With r2SCAN, we obtain for trigonal Na1 Rh1 S2 (P-3m1, No. 164) a cell volume (4 atoms) of 71.12 Å³.
With PET-MAD-S 1.6 (machine-learned potential), we obtain for BaP (P-6m2) a cell volume (Z = 2) of 132.3 Å³ and a volume per atom of 33.07 Å³.